Computed values

When Heusler TiCu$_2$In is calculated with DFT-r2SCAN, the unit-cell volume is 238.1 Å³, the number of atoms in the cell is 16 and the volume per atom is 14.88 Å³.
When triclinic cesium cadmium telluride (Cs$_2$Cd$_7$Te$_8$) in #1 is calculated with r2SCAN+rVV10, the unit cell volume is 607.2 Å³ and the number of formula units Z is 1.
We ran GFN1-xTB (tight binding) on RuO2 in Pa-3 and found that its unit cell volume is 116.6 Å³ and its number of atoms in the cell is 12.
When monoclinic niobium zirconium titanium oxide (NbZr$_2$TiO$_8$) in #12 is calculated with DFT-PBEsol, the volume of the conventional unit cell is 285.8 Å³, the number of formula units Z is 2 and the volume per atom is 11.91 Å³.
We ran DFT-PBEsol on cubic BaSnO3 in Pm-3m and found that its unit cell volume is 70.71 Å³, its number of atoms in the cell is 5 and its volume per atom is 14.14 Å³.
When monoclinic aluminum scandium gallium nitride (AlSc$_2$GaN$_4$) in #10 is calculated with rev-vdW-DF2, the cell volume is 81.86 Å³ and the number of formula units Z is 1.
When CaZrF6 in Cmme is calculated with DFT-PBEsol, the unit cell volume (Z = 4) is 406.6 Å³.
We ran MACE-MPA-0 (machine-learned potential) on Mg2CeLa in Fm-3m and found that its cell volume is 476.6 Å³, its number of atoms in the cell is 16 and its volume per atom is 29.78 Å³.
When CrTiN2 in R-3m is calculated with r2SCAN+rVV10, the unit cell volume (hexagonal axes, Z = 3) is 109.4 Å³ and the volume per atom is 9.120 Å³.
We ran DFT-PBEsol on hexagonal intermetallic Co$_6$PtNi in #187 and found that its unit-cell volume is 88.35 Å³, its number of atoms in the cell is 8 and its volume per atom is 11.04 Å³.
We ran PET-OMat-S (machine-learned potential) on orthorhombic hafnium tungsten oxide (HfWO$_4$) in #65 (remark: doubtful: it relaxed to a cell whose proportions differ from the given one's by over 8%) and found that its unit-cell volume (Z = 2) is 150.8 Å³ and its volume per atom is 12.56 Å³.
We ran DFT-PBEsol on tetragonal Mg$_2$Cd$_2$Hg$_4$Te$_3$Se$_5$ in #107 and found that its unit cell volume is 771.6 Å³ and its number of formula units Z is 2.